Q: What does MACE-MPA-0 (machine-learned potential) give for Li₂InBiBr₆ in R3̄, no. 148?
A: The energy of formation is -1.21 eV per atom.

Task: estimate the r²SCAN+U result for BaZnWF₇ in P2₁/c, no. 14.
Answer: electron density of states mass 0.54 m_e, effective density of conduction states at 300 K 9.9e+18 per cm³, distance to the next conduction band of its spin 1.16 eV, hole density of states mass 34 m_e, effective density of valence states at 300 K 5.1e+21 per cm³ and distance to the next valence band of its spin 0.00 eV

Task: estimate the r2SCAN result for AgInGeS₄ in I4̄, no. 82.
Answer: elastic constant (C16) 1.6 GPa

Q: What does HSE03 give for a (010)-oriented HfZr₄CN₄ surface in Imm2, no. 44 (4.6 Å thick layer)?
A: The computed band gap is 0.00 eV.

Task: estimate the r2SCAN result for Zn₄P₆N₁₂S in I4̄3m, no. 217 (-4.5% uniaxial strain parallel to [111]).
Answer: energy relative to the unstrained cell 19.42 meV/atom and uniaxial stress, positive in tension -11.19 GPa

Task: estimate the r2SCAN result for VMnC in Pna21.
Answer: density 6.19 g/cm³, energy above competing phases 134 meV/atom, cohesive energy 5.46 eV/atom and states at Fermi level 0.44 per eV per atom

Task: estimate the r2SCAN result for Ca₂ScHfP₄ in P2/m, no. 10.
Answer: mean Bader charge (Ca) 1.43 e, mean Bader charge (Sc) 1.72 e, mean Bader charge (Hf) 1.97 e and mean Bader charge (P) -1.63 e

Task: estimate the r2SCAN result for CePd₂Al₂ in P4/nmm, no. 129.
Answer: density 7.01 g/cm³

Q: What does r²SCAN+SOC give for electrons in K3ZnH5 in I4/mcm?
A: The Seebeck coefficient at 300 K (doping 1e+18 per cm³) is -572 μV/K, the Seebeck coefficient at 300 K (doping 1e+19 per cm³) is -374 μV/K, the Seebeck coefficient at 300 K (doping 1e+20 per cm³) is -185 μV/K and the Seebeck coefficient at 300 K (doping 1e+21 per cm³) is -51 μV/K.

Q: What does r2SCAN give for LaYS2 in R3m?
A: The resistivity times mean free path along worst axis is 68.6 ×10⁻¹⁶ Ω m².

Q: What does r2SCAN give for UZr₂TaC₄ in R3m, no. 160?
A: The volume is 13.1 Å³ per atom.

Task: estimate the r²SCAN+SOC result for holes in the valence band of DyAuGe in P6₃mc, no. 186 (remark: The undoped crystal's own electrons and holes change the coefficient by 10 μV/K or more up to 10²⁰ per cm³ at 300 K, up to 10²⁰ at 600 K and up to 10²⁰ at 900 K, and the second set's often at heavier doping and lower temperature too. Those values, of which some even have their sign reversed, hang on the overlap, and on giving electrons and holes the same relaxation time. r2SCAN can close a real gap. In the DFT code and without spin-orbit coupling, HSE06 gives these bands no gap).
Answer: Seebeck coefficient at 300 K (doping 1e+18 per cm³) -33 μV/K, Seebeck coefficient at 300 K (doping 1e+19 per cm³) -31 μV/K, Seebeck coefficient at 300 K (doping 1e+20 per cm³) -13 μV/K and Seebeck coefficient at 300 K (doping 1e+21 per cm³) 16 μV/K

Q: What does r2SCAN give for Y₂Co₃Ge in P6₃/mmc, no. 194?
A: The plasma frequency is 2.42 eV, the rms Fermi velocity is 2.81 ×10⁵ m/s, the resistivity times mean free path is 26.0 ×10⁻¹⁶ Ω m², the lowest plasma frequency is 2.08 eV, the highest plasma frequency is 2.97 eV and the resistivity times mean free path along best axis is 19.1 ×10⁻¹⁶ Ω m².

Task: estimate the HSE06 result for TmLuO2(O2) in P21/m (remark: 4f levels left out).
Answer: computed band gap 5.93 eV

Task: estimate the r²SCAN+U result for a (211)-oriented beryllium ferrite surface in Pnma, no. 62.
Answer: surface energy 1.52 J/m²

Q: What does r²SCAN+U, scaled to measurement give for Zn₄TiGe₂SiN₈ in P2, no. 3?
A: The energy of Mn²⁺'s emission from r2SCAN+U is 1.97 eV.

Task: estimate the r2SCAN result for La₂Mg₆Si₃ in P6̄2m, no. 189.
Answer: mean Bader basin volume (La) 25.5 Å³, mean Bader basin volume (Mg) 8.9 Å³ and mean Bader basin volume (Si) 42.5 Å³

Task: estimate the r2SCAN result for Y₃IrPd₂ in Cmmm, no. 65.
Answer: permittivity at 633 nm (ε1) -5.6 and permittivity at 633 nm (ε2) 9.8

Task: estimate the PBEsol result for AlZr₂Au₃ in P4/mmm, no. 123 (remark: doubtful).
Answer: density of states within about 0.2 eV of the Fermi level 0.724 states/eV per atom, Drude plasma energy (along c) 4.831 eV and resistivity times mean free path, ρλ (along c) 15.18 10⁻¹⁶ Ω m²

Q: What does r²SCAN+rVV10 with HSE06 band edges give for a Mg_Cu center in stannite-type Cu₂HgSnTe₄ (in the growth limit that most favours this defect) (remark: further charges may be stable)?
A: The formation energy with Fermi level at valence band top (charge +1) is 0.20 eV and the formation energy with Fermi level at valence band top (charge 0) is 0.58 eV.

Q: What does r2SCAN give for ZrTi₅Ga₃ in P6₃/mcm, no. 193?
A: The field gradient Vzz (Zr) is 7.68 ×10²¹ V/m², the field gradient's asymmetry (Zr) is 0.00, the quadrupole coupling size (Zr) is 32.7 MHz, the highest NQR line (Zr) is 9.80 MHz, the field gradient Vzz (Ga) is -3.05 ×10²¹ V/m² and the field gradient's asymmetry (Ga) is 0.92.

Task: estimate the HSE06+SOC result for holes in the valence band of KYSiS₄ in P2₁, no. 4.
Answer: Seebeck coefficient at 300 K (doping 1e+18 per cm³) 662 μV/K, Seebeck coefficient at 300 K (doping 1e+19 per cm³) 464 μV/K, Seebeck coefficient at 300 K (doping 1e+20 per cm³) 268 μV/K and Seebeck coefficient at 300 K (doping 1e+21 per cm³) 85 μV/K

Task: estimate the r2SCAN result for ordered LaIn₀.₂₅Al₀.₇₅ in R3̄m, no. 166.
Answer: states at the Fermi level per eV per atom of its element (La 5d) 0.37, states at the Fermi level per eV per atom of its element (La 4f) 0.051, states at the Fermi level per eV per atom of its element (In 5s) 0.036, states at the Fermi level per eV per atom of its element (In 5p) 0.12 and states at the Fermi level per eV per atom of its element (Al 3p) 0.17

Task: estimate the r²SCAN+rVV10 result for P-6m2 MoC(10-11) on Pnma PtSi(101).
Answer: work of separation 3.21 J/m², shortest distance across 1.94 Å and contact potential -1.11 eV